{"formula": "monoclinic ordered ZnSiAs1.5P0.5", "sg": "C2, No. 5", "xc": "r²SCAN with HSE06 band edges", "p type limit above valence band [eV]": -0.29, "n type limit below conduction band [eV]": 0.34}
{"formula": "rhombohedral BaSiF6", "sg": "R-3m, No. 166", "xc": "r²SCAN with HSE06 band edges", "remark": "only lower bounds", "p type limit above valence band [eV]": 0.08, "n type limit below conduction band [eV]": 2.44}
{"formula": "AgCuCdGeSe4", "sg": "I-4", "xc": "r²SCAN+rVV10 with HSE06 band edges", "remark": "only lower bounds", "p type limit above valence band [eV]": 0.33, "n type limit below conduction band [eV]": 0.15}
{"formula": "chalcopyrite CuAlSe2", "sg": "I-42d, No. 122", "xc": "r²SCAN with HSE06 band edges", "p type limit above valence band [eV]": -0.29, "n type limit below conduction band [eV]": 1.15}